DFT results

When ZnVO3 in Pnma is calculated with r2SCAN+U, the energy above the convex hull is 73 meV atom⁻¹ and the ρ_calc is 5.66 g/cm^3. When Fe2TiGa in Fm-3m is calculated with PBEsol+DMFT at 600 K with a fixed double counting, the magnetic-ion contribution to the states at the poorer edge of the DMFT gap (0 if there is no gap or a wide band sets it) is 0.00 % and the mean persistent Fe moment (DMFT) is 0.59 μB. When an ordered In1.5Ga0.5O3(111) slab in Ia-3 is calculated with r2SCAN+rVV10, the surface IP is 6.4 eV. When V(Na) in Na14Cd2O9 in P-3 (Wyckoff position 2c at (0, 0, 0.25), growth conditions giving the defect its lowest formation energy) is calculated with r2SCAN with HSE06 band edges (remark: further charges may be stable), the formation energy E_f of the defect with charge 0 for a Fermi level at the top of the valence band is 0.84 eV and the formation energy E_f of the defect with charge -1 for a Fermi level at the top of the valence band is 2.22 eV. We ran DFT (PBEsol) on a Zr2ON2(110) slab in Pnma and found that its E_surf is 1.1 J/m². When Ti3SiC in Cmcm is calculated with r2SCAN meta-GGA (remark: metallic, and in good metals electrons carry most of the heat), the κel at 300 K from the Wiedemann–Franz relation is 26 W/mK, the K/G is 1.53, the longitudinal sound velocity vL is 8.49 km/s, the vt is 5.02 km/s, the average sound velocity is 5.56 km/s, the Debye temperature (ΘD) is 695 K and the minimal lattice thermal conductivity (k_min) is 1.8 W/mK. We ran r2SCAN+U on V(Ba)^{0} in BaMn2O(PO4)2 in C2 (Ba-rich growth conditions) and found that its formation energy E_f is 10.4 eV. We ran PET-MAD-S 1.6+D3(BJ) (machine-learned potential) on Al3NAs2 in I-4m2 (+3% biaxial strain in the (001) plane) and found that its strain-induced change in total energy is 13.58 meV atom⁻¹ and its mean biaxial stress (tension positive) is 3.950 GPa.